First-principles data

Calculations on TiSiC<sub>2</sub> (space group P6<sub>3</sub>mc) with GGA-PBEsol yield a volume of the conventional unit cell (Z = 2) of 92.58 Å³.
Calculations on IrAsSe (space group P213) with r²SCAN yield a cell volume V of 213.0 Å³ and a number of atoms in the cell of 12.
Calculations on Mg<sub>2</sub>Ga (space group P-62m) with r²SCAN yield a volume of the conventional unit cell of 119.3 Å³ and a number of formula units Z of 2.
Calculations on AuSb (space group P6<sub>3</sub>/mmc) with r2SCAN+rVV10 yield a unit cell volume (Z = 2) of 93.40 Å³.